| Crystal | Space group | Theory | Result |
|---|---|---|---|
| Al₂Mg₂Zn₁₅ | R3̄m | r2SCAN | imaginary dielectric function ε_2 (interband only) at 0.5 eV 201; imaginary dielectric function ε_2 (interband only) at 0.75 eV 103; imaginary dielectric function ε_2 (interband only) at 1 eV 66; imaginary dielectric function ε_2 (interband only) at 1.25 eV 64; imaginary dielectric function ε_2 (interband only) at 1.5 eV 51; imaginary dielectric function ε_2 (interband only) at 2 eV 40 |
| N₂NiTi₄ | Cmcm | r2SCAN | imaginary dielectric function ε_2 (interband only) at 3 eV 16; imaginary dielectric function ε_2 (interband only) at 5 eV 8.6 |
| fluorite-type Ga₂Pt | Fm3̄m | r2SCAN | imaginary dielectric function ε_2 (interband only) at 0.5 eV 28; imaginary dielectric function ε_2 (interband only) at 0.75 eV 29; imaginary dielectric function ε_2 (interband only) at 1 eV 22; imaginary dielectric function ε_2 (interband only) at 1.25 eV 15; imaginary dielectric function ε_2 (interband only) at 1.5 eV 8.4; imaginary dielectric function ε_2 (interband only) at 2 eV 4.6 |
| B₂Ta₂Ti | P4/mbm | r2SCAN | imaginary dielectric function ε_2 (interband only) at 3 eV 15; imaginary dielectric function ε_2 (interband only) at 5 eV 11 |
| Ca3Ru4Si4 | I-43m | r2SCAN | imaginary dielectric function ε_2 (interband only) at 3 eV 8.5; imaginary dielectric function ε_2 (interband only) at 5 eV 8.1 |
| GaNSiY₄ | Cmcm | r2SCAN | imaginary dielectric function ε_2 (interband only) at 0.5 eV 24; imaginary dielectric function ε_2 (interband only) at 0.75 eV 27; imaginary dielectric function ε_2 (interband only) at 1 eV 27; imaginary dielectric function ε_2 (interband only) at 1.25 eV 22; imaginary dielectric function ε_2 (interband only) at 1.5 eV 22; imaginary dielectric function ε_2 (interband only) at 2 eV 14 |
| Nb₁₁W₅ | Pm3̄m | r2SCAN | imaginary dielectric function ε_2 (interband only) at 0.5 eV 33; imaginary dielectric function ε_2 (interband only) at 0.75 eV 17; imaginary dielectric function ε_2 (interband only) at 1 eV 15; imaginary dielectric function ε_2 (interband only) at 1.25 eV 17; imaginary dielectric function ε_2 (interband only) at 1.5 eV 19; imaginary dielectric function ε_2 (interband only) at 2 eV 20 |
| Ca₂Ir₂Pt | Immm | r2SCAN | imaginary dielectric function ε_2 (interband only) at 0.5 eV 6.4; imaginary dielectric function ε_2 (interband only) at 0.75 eV 13; imaginary dielectric function ε_2 (interband only) at 1 eV 18; imaginary dielectric function ε_2 (interband only) at 1.25 eV 14; imaginary dielectric function ε_2 (interband only) at 1.5 eV 13; imaginary dielectric function ε_2 (interband only) at 2 eV 9.2 |
| Pd₂Si₂Sr | I4/mmm | r2SCAN | imaginary dielectric function ε_2 (interband only) at 0.5 eV 57; imaginary dielectric function ε_2 (interband only) at 0.75 eV 33; imaginary dielectric function ε_2 (interband only) at 1 eV 20; imaginary dielectric function ε_2 (interband only) at 1.25 eV 17; imaginary dielectric function ε_2 (interband only) at 1.5 eV 12; imaginary dielectric function ε_2 (interband only) at 2 eV 7.5 |
| La2Pd3AgAl4 | P-4m2 | r2SCAN | imaginary dielectric function ε_2 (interband only) at 0.5 eV 85; imaginary dielectric function ε_2 (interband only) at 0.75 eV 47; imaginary dielectric function ε_2 (interband only) at 1 eV 32; imaginary dielectric function ε_2 (interband only) at 1.25 eV 25; imaginary dielectric function ε_2 (interband only) at 1.5 eV 16; imaginary dielectric function ε_2 (interband only) at 2 eV 11 |
| Ca₂Ga₉Ru₅ | I4/mmm | r2SCAN | imaginary dielectric function ε_2 (interband only) at 0.5 eV 29; imaginary dielectric function ε_2 (interband only) at 0.75 eV 26; imaginary dielectric function ε_2 (interband only) at 1 eV 25; imaginary dielectric function ε_2 (interband only) at 1.25 eV 21; imaginary dielectric function ε_2 (interband only) at 1.5 eV 20; imaginary dielectric function ε_2 (interband only) at 2 eV 22 |
| AuScSn | P6₃mc | r2SCAN | imaginary dielectric function ε_2 (interband only) at 0.5 eV 2.8; imaginary dielectric function ε_2 (interband only) at 0.75 eV 11; imaginary dielectric function ε_2 (interband only) at 1 eV 22; imaginary dielectric function ε_2 (interband only) at 1.25 eV 17; imaginary dielectric function ε_2 (interband only) at 1.5 eV 21; imaginary dielectric function ε_2 (interband only) at 2 eV 24 |
| Ni₃Sc₃Zn₈ | Immm | r2SCAN | imaginary dielectric function ε_2 (interband only) at 0.5 eV 104; imaginary dielectric function ε_2 (interband only) at 0.75 eV 68; imaginary dielectric function ε_2 (interband only) at 1 eV 44; imaginary dielectric function ε_2 (interband only) at 1.25 eV 33; imaginary dielectric function ε_2 (interband only) at 1.5 eV 27; imaginary dielectric function ε_2 (interband only) at 2 eV 16 |
| BGa₂Ir₃Mg₃ | P6̄2m | r2SCAN | imaginary dielectric function ε_2 (interband only) at 3 eV 15; imaginary dielectric function ε_2 (interband only) at 5 eV 8.9 |
| AlMg₆O₈ | Fm3̄m | r2SCAN | imaginary dielectric function ε_2 (interband only) at 0.5 eV 12; imaginary dielectric function ε_2 (interband only) at 0.75 eV 9.1; imaginary dielectric function ε_2 (interband only) at 1 eV 3.9; imaginary dielectric function ε_2 (interband only) at 1.25 eV 0.53; imaginary dielectric function ε_2 (interband only) at 1.5 eV 0.93; imaginary dielectric function ε_2 (interband only) at 2 eV 0.44 |
| Mn₂RhSi | I4̄m2 | r2SCAN | imaginary dielectric function ε_2 (interband only) at 3 eV 20; imaginary dielectric function ε_2 (interband only) at 5 eV 9.0 |
| Pt2InGa | P21/m | r2SCAN | imaginary dielectric function ε_2 (interband only) at 0.5 eV 33; imaginary dielectric function ε_2 (interband only) at 0.75 eV 17; imaginary dielectric function ε_2 (interband only) at 1 eV 18; imaginary dielectric function ε_2 (interband only) at 1.25 eV 18; imaginary dielectric function ε_2 (interband only) at 1.5 eV 17; imaginary dielectric function ε_2 (interband only) at 2 eV 14 |
| Cu₈Rh₃Sr₃ | Immm | r2SCAN | imaginary dielectric function ε_2 (interband only) at 0.5 eV 60; imaginary dielectric function ε_2 (interband only) at 0.75 eV 39; imaginary dielectric function ε_2 (interband only) at 1 eV 29; imaginary dielectric function ε_2 (interband only) at 1.25 eV 26; imaginary dielectric function ε_2 (interband only) at 1.5 eV 24; imaginary dielectric function ε_2 (interband only) at 2 eV 17 |
| Al₂Ta | Pnma | r2SCAN | imaginary dielectric function ε_2 (interband only) at 0.5 eV 40; imaginary dielectric function ε_2 (interband only) at 0.75 eV 31; imaginary dielectric function ε_2 (interband only) at 1 eV 26; imaginary dielectric function ε_2 (interband only) at 1.25 eV 25; imaginary dielectric function ε_2 (interband only) at 1.5 eV 22; imaginary dielectric function ε_2 (interband only) at 2 eV 24 |
| CuMgZn₃ | Cmcm | r2SCAN | imaginary dielectric function ε_2 (interband only) at 0.5 eV 117; imaginary dielectric function ε_2 (interband only) at 0.75 eV 85; imaginary dielectric function ε_2 (interband only) at 1 eV 62; imaginary dielectric function ε_2 (interband only) at 1.25 eV 51; imaginary dielectric function ε_2 (interband only) at 1.5 eV 35; imaginary dielectric function ε_2 (interband only) at 2 eV 23 |
| Cu₂GeSeTe₂ | Cmc2₁ | r²SCAN+rVV10 | imaginary dielectric function ε_2 (interband only) at 3 eV 8.8; imaginary dielectric function ε_2 (interband only) at 5 eV 7.5 |
| CuMoPt₁₄ | P4/mmm | r2SCAN | imaginary dielectric function ε_2 (interband only) at 0.5 eV 176; imaginary dielectric function ε_2 (interband only) at 0.75 eV 106; imaginary dielectric function ε_2 (interband only) at 1 eV 102; imaginary dielectric function ε_2 (interband only) at 1.25 eV 71; imaginary dielectric function ε_2 (interband only) at 1.5 eV 49; imaginary dielectric function ε_2 (interband only) at 2 eV 26 |
| Ag₃Au₅ | Cmmm | r2SCAN | imaginary dielectric function ε_2 (interband only) at 3 eV 7.8; imaginary dielectric function ε_2 (interband only) at 5 eV 4.3 |
| Al₃CuNi₂ | P4/mmm | r2SCAN | imaginary dielectric function ε_2 (interband only) at 3 eV 13; imaginary dielectric function ε_2 (interband only) at 5 eV 9.7 |
| Au₃NbZn₂ | P4/mmm | r2SCAN | imaginary dielectric function ε_2 (interband only) at 3 eV 15; imaginary dielectric function ε_2 (interband only) at 5 eV 5.7 |
| Ag₂CuZn₃ | Cmmm | r2SCAN | imaginary dielectric function ε_2 (interband only) at 0.5 eV 113; imaginary dielectric function ε_2 (interband only) at 0.75 eV 45; imaginary dielectric function ε_2 (interband only) at 1 eV 17; imaginary dielectric function ε_2 (interband only) at 1.25 eV 6.9; imaginary dielectric function ε_2 (interband only) at 1.5 eV 3.7; imaginary dielectric function ε_2 (interband only) at 2 eV 3.2 |
| Al₂Rh₃Zn | P4/mmm | r2SCAN | imaginary dielectric function ε_2 (interband only) at 0.5 eV 31; imaginary dielectric function ε_2 (interband only) at 0.75 eV 21; imaginary dielectric function ε_2 (interband only) at 1 eV 18; imaginary dielectric function ε_2 (interband only) at 1.25 eV 18; imaginary dielectric function ε_2 (interband only) at 1.5 eV 18; imaginary dielectric function ε_2 (interband only) at 2 eV 17 |
| B₄Co₄N₃Y₃ | I4/mmm | r2SCAN | imaginary dielectric function ε_2 (interband only) at 0.5 eV 22; imaginary dielectric function ε_2 (interband only) at 0.75 eV 22; imaginary dielectric function ε_2 (interband only) at 1 eV 29; imaginary dielectric function ε_2 (interband only) at 1.25 eV 31; imaginary dielectric function ε_2 (interband only) at 1.5 eV 22; imaginary dielectric function ε_2 (interband only) at 2 eV 14 |
| Y4Pd12Si | Im-3m | r2SCAN | imaginary dielectric function ε_2 (interband only) at 3 eV 14; imaginary dielectric function ε_2 (interband only) at 5 eV 7.4 |
| Ag₂In₉Sr₃ | Immm | r2SCAN | imaginary dielectric function ε_2 (interband only) at 0.5 eV 58; imaginary dielectric function ε_2 (interband only) at 0.75 eV 44; imaginary dielectric function ε_2 (interband only) at 1 eV 38; imaginary dielectric function ε_2 (interband only) at 1.25 eV 45; imaginary dielectric function ε_2 (interband only) at 1.5 eV 39; imaginary dielectric function ε_2 (interband only) at 2 eV 25 |
| SrAuGa2Ge | Imm2 | r2SCAN | imaginary dielectric function ε_2 (interband only) at 3 eV 15; imaginary dielectric function ε_2 (interband only) at 5 eV 5.8 |
| AsNdPd | P6₃/mmc | r2SCAN | imaginary dielectric function ε_2 (interband only) at 3 eV 9.6; imaginary dielectric function ε_2 (interband only) at 5 eV 8.4 |